When C4H8I2N4Zn in No. 14 is calculated with r2SCAN+rVV10, the energy above hull is 192 meV/atom, the cohesive energy is 4.04 eV/atom, the density is 2.70 g/cm³ and the formation energy with spin-orbit coupling is -0.184 eV/atom.